Mg4PdGa3 (space group Pmm2) by r²SCAN -> elastic stiffness C11 59.4 GPa, elastic stiffness C12 61.8 GPa, elastic stiffness C13 39.6 GPa, elastic stiffness C22 108 GPa, elastic stiffness C23 46.4 GPa, elastic stiffness C33 131 GPa